Calculated properties

* sodium antimonate (NaSbO<sub>3</sub>) in Im-3: r2SCAN meta-GGA volume of the conventional unit cell 458.0 Å³, number of formula units Z 8, volume per atom 11.45 Å³
* LaMgCoIn4 in P4/mmm: r2SCAN meta-GGA unit cell volume 162.6 Å³, number of formula units Z 1, volume per atom 23.23 Å³
* lithium metagermanate (Li<sub>2</sub>GeO<sub>3</sub>) in Cmc2<sub>1</sub>: HSE06 hybrid DFT unit cell volume 255.1 Å³, number of formula units Z 4, volume per atom 10.63 Å³
* MgCo<sub>2</sub>Pd<sub>9</sub> in I4/mmm: DFT (PBEsol) volume of the conventional unit cell (Z = 4) 676.1 Å³
* Pt<sub>2</sub>CuIn in I4/mmm: r2SCAN meta-GGA conventional cell volume 123.7 Å³, number of formula units Z 2
* W<sub>2</sub>RuIr in I4/mmm: r2SCAN meta-GGA cell volume V (8 atoms) 118.4 Å³
* PtZn<sub>2</sub>Sn in P6<sub>3</sub>/mmc: r2SCAN meta-GGA unit cell volume 141.7 Å³, number of formula units Z 2
* Ba<sub>2</sub>MnTcO<sub>6</sub> in R-3m: r2SCAN+U cell volume V (hexagonal axes, 60 atoms) 799.8 Å³
* half-Heusler MnPtBi: DFT (PBE) cell volume V 263.5 Å³, number of formula units Z 4, volume per atom 21.96 Å³
* Hf4SbAsP2 in P-6m2: r2SCAN meta-GGA volume of the conventional unit cell 156.8 Å³, number of atoms in the cell 8
* Ge₆NdNi₆ in Cmcm: DFT (PBE) unit cell volume (52 atoms) 742.0 Å³, volume per atom 14.27 Å³
* NaPbNpBr<sub>6</sub> in P-31c: r2SCAN+rVV10 cell volume V 615.4 Å³, number of atoms in the cell 18
* Sr2Ca2Ge2S3 in R-3m: r2SCAN+rVV10 unit-cell volume (hexagonal axes) 675.8 Å³, number of atoms in the cell 27
* CaRuCoSi2 in I-4m2: PET-OMat-S (machine-learned potential) conventional cell volume (10 atoms) 161.6 Å³
* Cs<sub>3</sub>Fe<sub>2</sub>GaO<sub>6</sub> in P2<sub>1</sub>: r2SCAN meta-GGA unit cell volume (48 atoms) 874.1 Å³
* CaGd<sub>2</sub>Zn<sub>6</sub> in P6/mmm: MACE-MPA-0 (machine-learned potential) unit cell volume (Z = 1) 191.3 Å³
* Ni2IrS4 in Imma: r2SCAN meta-GGA unit-cell volume 442.1 Å³, number of atoms in the cell 28
* Ti<sub>3</sub>Ni<sub>3</sub>Ge<sub>2</sub>Si in P-6: r2SCAN meta-GGA unit-cell volume 121.2 Å³, number of atoms in the cell 9
* TaNb<sub>4</sub>Ni<sub>4</sub>P<sub>4</sub> in I4/m: r2SCAN meta-GGA volume of the conventional unit cell (Z = 2) 345.5 Å³, volume per atom 13.29 Å³
* HfMo<sub>3</sub>N<sub>4</sub> in P-3m1: DFT (PBE) unit cell volume (Z = 1) 84.14 Å³, volume per atom 10.52 Å³
* WMoRuCo<sub>5</sub> in C2: DFT (PBEsol) conventional cell volume 557.3 Å³, number of formula units Z 6
* HfZn<sub>2</sub>Si in P4/mmm: PET-OMat-S (machine-learned potential) unit cell volume (Z = 1) 63.48 Å³
* CdO in P63mc: r2SCAN meta-GGA unit cell volume 130.4 Å³, number of formula units Z 4
* Li<sub>2</sub>SrPH in Cmcm: r2SCAN meta-GGA volume of the unit cell (Z = 4) 323.1 Å³
* Mn<sub>3</sub>FeSi<sub>4</sub> in R3: DFT (PBEsol) cell volume V (hexagonal axes) 264.8 Å³, number of atoms in the cell 24
* platinum silicide (PtSi) in P2<sub>1</sub>3: SCAN cell volume (8 atoms) 116.5 Å³, volume per atom 14.56 Å³
* SrRuZnP in P4/nmm: r2SCAN meta-GGA conventional cell volume 176.6 Å³, number of atoms in the cell 8, volume per atom 22.08 Å³
* Y<sub>3</sub>InN<sub>4</sub> in P2/m: r2SCAN meta-GGA volume of the unit cell 237.8 Å³, number of atoms in the cell 16
* Cr<sub>5</sub>B<sub>4</sub> in P4/m: r2SCAN meta-GGA cell volume 84.87 Å³, number of formula units Z 1
* filled beta-cristobalite-type CsTaN<sub>2</sub> in Fd-3m: optB88-vdW cell volume (32 atoms) 708.8 Å³, volume per atom 22.15 Å³
* Al3InAs4 in P-43m: GFN1-xTB (tight binding) unit-cell volume 180.8 Å³, number of atoms in the cell 8, volume per atom 22.60 Å³
* Na3VB6O13 in P212121: revPBE+D3 unit cell volume 983.5 Å³, number of formula units Z 4